{"compound": "monoclinic Cd5ZnO6", "space_group": "C2/m", "method": "r2SCAN + spin-orbit coupling", "remark": "The undoped crystal's own electrons and holes change the coefficient by 10 μV/K or more up to 10¹⁹ per cm³ at 300 K, up to 10²⁰ at 600 K and up to 10²⁰ at 900 K, and the second set's often at heavier doping and lower temperature too. Those values, of which some even have their sign reversed, hang on the gap, and on giving electrons and holes the same relaxation time. r2SCAN usually makes a gap too narrow. HSE06 gives these bands a gap of 1.02 eV", "undoped Seebeck coefficient (300 K) [μV/K]": -179, "undoped Seebeck coefficient (600 K) [μV/K]": -81, "undoped Seebeck coefficient (900 K) [μV/K]": -60}
{"compound": "CdZn4Se5", "space_group": "I-4m2", "method": "r2SCAN + spin-orbit coupling", "undoped Seebeck coefficient (a, 900 K) [μV/K]": -613, "undoped Seebeck coefficient (c, 900 K) [μV/K]": -725}
{"compound": "orthorhombic BaP4Te2", "space_group": "Pnma", "method": "HSE06 + spin-orbit coupling", "undoped Seebeck coefficient (900 K) [μV/K]": -211}
{"compound": "monoclinic Cu2CdSnTe3S", "space_group": "Cm", "method": "r2SCAN + spin-orbit coupling", "remark": "The undoped crystal's own electrons and holes change the coefficient by 10 μV/K or more up to 10¹⁸ per cm³ at 300 K, up to 10¹⁹ at 600 K and up to 10²⁰ at 900 K, and the second set's often at heavier doping and lower temperature too. Those values, of which some even have their sign reversed, hang on the gap, and on giving electrons and holes the same relaxation time. r2SCAN usually makes a gap too narrow. HSE06 gives these bands a gap of 0.62 eV", "undoped Seebeck coefficient (300 K) [μV/K]": -112, "undoped Seebeck coefficient (600 K) [μV/K]": -83, "undoped Seebeck coefficient (900 K) [μV/K]": -62}
{"compound": "trigonal Cd3Te2S", "space_group": "P3m1", "method": "HSE06 + spin-orbit coupling", "undoped Seebeck coefficient (600 K) [μV/K]": -277, "undoped Seebeck coefficient (900 K) [μV/K]": -214}
{"compound": "DyAuPb", "space_group": "F-43m", "method": "r2SCAN + spin-orbit coupling", "remark": "The undoped crystal's own electrons and holes change the coefficient by 10 μV/K or more up to 10²⁰ per cm³ at 300 K, up to 10²⁰ at 600 K and up to 10²⁰ at 900 K, and the second set's often at heavier doping and lower temperature too. Those values, of which some even have their sign reversed, hang on the overlap, and on giving electrons and holes the same relaxation time. r2SCAN can close a real gap. In the DFT code and without spin-orbit coupling, HSE06 gives these bands no gap", "undoped Seebeck coefficient (300 K) [μV/K]": -40, "undoped Seebeck coefficient (600 K) [μV/K]": -50, "undoped Seebeck coefficient (900 K) [μV/K]": -59}
{"compound": "stannite copper magnesium tin sulfide", "method": "HSE06 + spin-orbit coupling", "undoped Seebeck coefficient (a, 900 K) [μV/K]": -419, "undoped Seebeck coefficient (c, 900 K) [μV/K]": -493}
{"compound": "rhombohedral Mg4HgS5", "space_group": "R3m", "method": "r2SCAN + spin-orbit coupling", "undoped Seebeck coefficient (a, 900 K) [μV/K]": -492, "undoped Seebeck coefficient (c, 900 K) [μV/K]": -944}
{"compound": "hexagonal holmium trihydride", "method": "r2SCAN + spin-orbit coupling", "remark": "The undoped crystal's own electrons and holes change the coefficient by 10 μV/K or more up to 10¹⁹ per cm³ at 300 K, up to 10¹⁹ at 600 K and up to 10²⁰ at 900 K, and the second set's often at heavier doping and lower temperature too. Those values hang on the gap, and on giving electrons and holes the same relaxation time. r2SCAN usually makes a gap too narrow. In the DFT code and without spin-orbit coupling, HSE06 gives these bands a gap of 0.18 eV", "undoped Seebeck coefficient (a, 300 K) [μV/K]": 2, "undoped Seebeck coefficient (a, 600 K) [μV/K]": 4, "undoped Seebeck coefficient (a, 900 K) [μV/K]": 4, "undoped Seebeck coefficient (c, 300 K) [μV/K]": 25, "undoped Seebeck coefficient (c, 600 K) [μV/K]": 28, "undoped Seebeck coefficient (c, 900 K) [μV/K]": 28}
{"compound": "tetragonal BaSe2S", "space_group": "P-42_1m", "method": "r2SCAN + spin-orbit coupling", "remark": "The undoped crystal's own electrons and holes change the coefficient by 10 μV/K or more up to 10¹⁸ per cm³ at 900 K, and the second set's often at heavier doping and lower temperature too. Those values hang on the gap, and on giving electrons and holes the same relaxation time. r2SCAN usually makes a gap too narrow. HSE06 gives these bands a gap of 1.86 eV", "undoped Seebeck coefficient (600 K) [μV/K]": -648, "undoped Seebeck coefficient (900 K) [μV/K]": -402}
{"compound": "tetragonal CuHg2GaS4", "space_group": "I-4", "method": "r2SCAN + spin-orbit coupling", "remark": "The undoped crystal's own electrons and holes change the coefficient by 10 μV/K or more up to 10¹⁸ per cm³ at 300 K, up to 10²⁰ at 600 K and up to 10²⁰ at 900 K, and the second set's often at heavier doping and lower temperature too. Those values, of which some even have their sign reversed, hang on the gap, and on giving electrons and holes the same relaxation time. r2SCAN usually makes a gap too narrow. HSE06 gives these bands a gap of 0.97 eV", "undoped Seebeck coefficient (a, 300 K) [μV/K]": -217, "undoped Seebeck coefficient (a, 600 K) [μV/K]": -119, "undoped Seebeck coefficient (a, 900 K) [μV/K]": -94, "undoped Seebeck coefficient (c, 300 K) [μV/K]": -211, "undoped Seebeck coefficient (c, 600 K) [μV/K]": -111, "undoped Seebeck coefficient (c, 900 K) [μV/K]": -88}
{"compound": "monoclinic Ag2HgGeTe2Se2", "space_group": "C2", "method": "r2SCAN + spin-orbit coupling", "remark": "The undoped crystal's own electrons and holes change the coefficient by 10 μV/K or more up to 10¹⁸ per cm³ at 300 K, up to 10¹⁹ at 600 K and up to 10²⁰ at 900 K, and the second set's often at heavier doping and lower temperature too. Those values, of which some even have their sign reversed, hang on the gap, and on giving electrons and holes the same relaxation time. r2SCAN usually makes a gap too narrow. HSE06 gives these bands a gap of 0.46 eV", "undoped Seebeck coefficient (third, 300 K) [μV/K]": -240, "undoped Seebeck coefficient (third, 600 K) [μV/K]": -171, "undoped Seebeck coefficient (third, 900 K) [μV/K]": -166}